[HSE] ordered GeTe0.5Se0.5 in P63mc: calculated E_g^dir = 1.06 eV, calculated band gap with SOC = 0.48 eV